DFT results

rev-vdW-DF2 gives InB₇N₈ (Amm2) (external pressure of 1 GPa) a maximum distance from N to its first-shell neighbors of 1.571 Å and a volumetric change of -2.555 %.
DFT (PBE) gives orthorhombic MgSiN₂ (uniaxial strain ε = -2% along [100]) a maximum distance from N to its first-shell neighbors of 1.762 Å and a mean transverse strain ε_trans of 0.520 %.